Calculated properties

| Formula | Space group | Theory | ħω_p [eV] | Root-mean-square Fermi velocity [×10⁵ m/s] | Figure of merit ρ_0λ [×10⁻¹⁶ Ω m²] | Lowest plasma frequency ω_p [eV] | max. plasma freq. [eV] | Resistivity–mean free path product along the best axis [×10⁻¹⁶ Ω m²] |
|---|---|---|---|---|---|---|---|---|
| monoclinic Rh2Pt6Zn | C2/m | r2SCAN | 4.18 | 3.05 | 9.86 | 3.61 | 4.62 | 8.47 |